Computed values

[DFT (PBE)] MoP6 (space group P2/m): unit cell volume = 117.1 Å³, number of atoms in the cell = 7